DFT results

## TaMn2Pt3 in P4/mmm
r2SCAN results
energy above hull: 6 meV/atom
cohesive energy: 5.97 eV/atom
states at Fermi level: 0.23 per eV per atom
unenhanced Sommerfeld coefficient: 3.30 mJ/(mol K²)
density: 15.94 g/cm³
formation energy with spin-orbit coupling: -0.715 eV/atom

## ScCoGa2 in Cmcm
r2SCAN results
energy above hull: 25 meV/atom
cohesive energy: 4.11 eV/atom
states at Fermi level: 0.71 per eV per atom
unenhanced Sommerfeld coefficient: 6.72 mJ/(mol K²)
density: 6.62 g/cm³

## Ca2SrBa8 in C2/m, No. 12
r2SCAN results
energy above hull: 4 meV/atom
cohesive energy: 2.03 eV/atom
states at Fermi level: 0.69 per eV per atom
unenhanced Sommerfeld coefficient: 18.0 mJ/(mol K²)
density: 3.09 g/cm³

## Sc2SiP in Cmcm
r2SCAN results
energy above hull: 16 meV/atom
cohesive energy: 5.29 eV/atom
states at Fermi level: 0.31 per eV per atom
unenhanced Sommerfeld coefficient: 2.92 mJ/(mol K²)
density: 3.33 g/cm³

## PdNb2Ti5 in I4/mmm, No. 139
r2SCAN results
energy above hull: 70 meV/atom
cohesive energy: 5.15 eV/atom
states at Fermi level: 1.28 per eV per atom
unenhanced Sommerfeld coefficient: 24.16 mJ/(mol K²)
density: 6.58 g/cm³

## Ga9Mn2Ca in P6/mmm, No. 191
r2SCAN results
energy above hull: 109 meV/atom
cohesive energy: 3.01 eV/atom
states at Fermi level: 0.36 per eV per atom
unenhanced Sommerfeld coefficient: 10.1 mJ/(mol K²)
density: 6.10 g/cm³

## AgNi2AuO4 in P-6m2
r2SCAN+U results
energy above hull: 6 meV/atom
states at Fermi level: 0.44 per eV per atom
unenhanced Sommerfeld coefficient: 8.24 mJ/(mol K²)
density: 8.75 g/cm³
formation energy with spin-orbit coupling: -0.764 eV/atom

## Au9Ag2Ca in R-3m, No. 166
r2SCAN results
energy above hull: 52 meV/atom
cohesive energy: 3.42 eV/atom
states at Fermi level: 0.28 per eV per atom
unenhanced Sommerfeld coefficient: 8.0 mJ/(mol K²)
density: 14.18 g/cm³
formation energy with spin-orbit coupling: -0.211 eV/atom

## MnCuKTe3 in P2_1/m, No. 11
r2SCAN+rVV10 results
energy above hull: 35 meV/atom
cohesive energy: 3.23 eV/atom
states at Fermi level: 0.47 per eV per atom
unenhanced Sommerfeld coefficient: 6.60 mJ/(mol K²)
density: 5.33 g/cm³
formation energy with spin-orbit coupling: -0.554 eV/atom

## Rh3Sr3P in C2/m, No. 12
r2SCAN results
energy above hull: 35 meV/atom
cohesive energy: 4.18 eV/atom
states at Fermi level: 0.47 per eV per atom
unenhanced Sommerfeld coefficient: 7.84 mJ/(mol K²)
density: 5.85 g/cm³

## Cu19La5P12 in P-62m, No. 189
r2SCAN results
energy above hull: 9 meV/atom
cohesive energy: 4.34 eV/atom
states at Fermi level: 0.25 per eV per atom
unenhanced Sommerfeld coefficient: 21.6 mJ/(mol K²)
density: 6.79 g/cm³

## MoNb3Sr4O12 in Im-3m, No. 229
r2SCAN+U results
energy above hull: 63 meV/atom
states at Fermi level: 0.19 per eV per atom
unenhanced Sommerfeld coefficient: 8.8 mJ/(mol K²)
density: 5.76 g/cm³

## InZrSc14 in Amm2, No. 38
r2SCAN results
energy above hull: 74 meV/atom
cohesive energy: 4.05 eV/atom
states at Fermi level: 0.89 per eV per atom
unenhanced Sommerfeld coefficient: 33.6 mJ/(mol K²)
density: 3.55 g/cm³

## Ga2Mg4Y in Cmmm, No. 65
r2SCAN results
energy above hull: 28 meV/atom
cohesive energy: 2.68 eV/atom
states at Fermi level: 0.37 per eV per atom
unenhanced Sommerfeld coefficient: 6.09 mJ/(mol K²)
density: 3.58 g/cm³

## NiNdP in P6_3/mmc, No. 194
r2SCAN results
energy above hull: 10 meV/atom
states at Fermi level: 0.61 per eV per atom
unenhanced Sommerfeld coefficient: 4.35 mJ/(mol K²)
density: 7.09 g/cm³

## Mg3Cu2Ga in Fd-3m
r2SCAN results
energy above hull: 0.0 meV/atom
cohesive energy: 2.82 eV/atom
states at Fermi level: 0.22 per eV per atom
unenhanced Sommerfeld coefficient: 3.18 mJ/(mol K²)
density: 4.54 g/cm³

## AlZn3Pd4Sr2 in P-4m2, No. 115
r2SCAN results
energy above hull: 31 meV/atom
cohesive energy: 3.43 eV/atom
states at Fermi level: 0.41 per eV per atom
unenhanced Sommerfeld coefficient: 9.7 mJ/(mol K²)
density: 6.96 g/cm³

## ZnRhNb in Imm2, No. 44
r2SCAN results
energy above hull: 90 meV/atom
cohesive energy: 4.82 eV/atom
states at Fermi level: 0.52 per eV per atom
unenhanced Sommerfeld coefficient: 3.69 mJ/(mol K²)
density: 9.65 g/cm³

## ZnCu3Sc2 in P6_3/mmc, No. 194
r2SCAN results
energy above hull: 5 meV/atom
cohesive energy: 3.82 eV/atom
states at Fermi level: 0.64 per eV per atom
unenhanced Sommerfeld coefficient: 9.06 mJ/(mol K²)
density: 6.33 g/cm³

## IrFe4V in F-43m, No. 216
r2SCAN results
energy above hull: 133 meV/atom
cohesive energy: 5.15 eV/atom
states at Fermi level: 1.08 per eV per atom
unenhanced Sommerfeld coefficient: 15.30 mJ/(mol K²)
density: 10.28 g/cm³
formation energy with spin-orbit coupling: -0.079 eV/atom

## Ir12Y2Si7 in P-3, No. 147
r2SCAN results
energy above hull: 0.0 meV/atom
cohesive energy: 6.93 eV/atom
states at Fermi level: 0.23 per eV per atom
unenhanced Sommerfeld coefficient: 11.6 mJ/(mol K²)
density: 14.16 g/cm³
formation energy with spin-orbit coupling: -0.885 eV/atom

## Al8Ir4Fe3 in Pm-3m, No. 221
r2SCAN results
energy above hull: 18 meV/atom
cohesive energy: 5.45 eV/atom
states at Fermi level: 0.34 per eV per atom
unenhanced Sommerfeld coefficient: 11.9 mJ/(mol K²)
density: 9.51 g/cm³
formation energy with spin-orbit coupling: -0.691 eV/atom

## Ru2UAc in R-3m, No. 166
r2SCAN results
energy above hull: 0.0 meV/atom
cohesive energy: 5.76 eV/atom
states at Fermi level: 0.64 per eV per atom
unenhanced Sommerfeld coefficient: 6.00 mJ/(mol K²)
density: 11.32 g/cm³
formation energy with spin-orbit coupling: -0.395 eV/atom

## SnAs2 in Pa-3, No. 205
r2SCAN+rVV10 results
energy above hull: 23 meV/atom
cohesive energy: 3.24 eV/atom
states at Fermi level: 0.28 per eV per atom
unenhanced Sommerfeld coefficient: 2.01 mJ/(mol K²)
density: 6.23 g/cm³
formation energy with spin-orbit coupling: -0.045 eV/atom